First-principles data

With r²SCAN+rVV10, we obtain for Hf₃Ta₂Ge₃ (space group P6₃/mcm) a shear modulus of 71 GPa and a Young's modulus of 186 GPa. Calculations on zirconium silicon sulfide (space group P4/nmm) with r²SCAN yield a shear modulus of 93 GPa and a Young's modulus of 226 GPa. With r²SCAN, we obtain for ScZn₄Al (space group C2/m) a shear modulus of 33.4 GPa, a Young's modulus of 89.0 GPa, a Poisson ratio of 0.33, a density of 5.83 g/cm³, a hydrostatic bulk modulus of 88.0 GPa and a universal anisotropy index of 7.5. Calculations on TiFeCoGe (space group F-43m) with r²SCAN yield a shear modulus of 108 GPa and a Young's modulus of 270 GPa. Calculations on Ca₄Ru₃VO₁₄ (space group C2) with r²SCAN+U yield a shear modulus of 80 GPa and a Young's modulus of 206 GPa. With r²SCAN, we obtain for Ti5Ge3C (space group P63/mcm) a shear modulus of 111 GPa, a Young's modulus of 267 GPa, a Poisson ratio of 0.21, a density of 6.01 g/cm³, a hydrostatic bulk modulus of 151 GPa and a universal anisotropy index of 0.01. Calculations on Ti₄NbCo₅ (space group P4/mmm) with GGA-PBEsol yield a shear modulus of 69 GPa and a Young's modulus of 185 GPa. With r²SCAN, we obtain for ZnCN2 (space group R-3m) a shear modulus of 33.7 GPa, a Young's modulus of 92.6 GPa, a Poisson ratio of 0.38, a density of 4.13 g/cm³, a hydrostatic bulk modulus of 113 GPa and a universal anisotropy index of 6.5.